Q: What does r2SCAN meta-GGA give for CuTi₂N₃ (#166)?
A: The density is 5.16 g/cm³ and the cohesive energy is 5.86 eV/atom.

Task: estimate the r2SCAN meta-GGA result for Fe2BeAl (Fm-3m) (no spin).
Answer: density 5.98 g/cm³, cohesive energy 3.98 eV/atom and states at Fermi level 1.528 per eV per atom

Q: What does r2SCAN meta-GGA give for KH₃F₄ (#167)?
A: The density is 2.14 g/cm³, the energy above competing phases is -2 meV/atom and the cohesive energy is 3.50 eV/atom.

Q: What does r²SCAN+U give for MnCrO₂(OH)₂ (#43)?
A: The density is 4.46 g/cm³ and the energy above competing phases is 19 meV/atom.

Task: estimate the r²SCAN+U+rVV10 result for InTiCl₃ (#12).
Answer: density 3.47 g/cm³

Task: estimate the r2SCAN meta-GGA result for BiGaO₃ (#6).
Answer: density 8.33 g/cm³ and cohesive energy 4.40 eV/atom

Task: estimate the r2SCAN meta-GGA result for KNa₂LuF₆ (#4).
Answer: density 4.17 g/cm³ and cohesive energy 4.79 eV/atom

Q: What does r2SCAN meta-GGA give for Na₂Zr(O₂)₃ (#157)?
A: The density is 3.19 g/cm³ and the cohesive energy is 4.32 eV/atom.